Calculated properties

| crystal | space group | method | energy above the convex hull [meV per atom] | density ρ [g/cm3] |
|---|---|---|---|---|
| CuMnWO6 | P42nm | r2SCAN+U | 62 | 7.12 |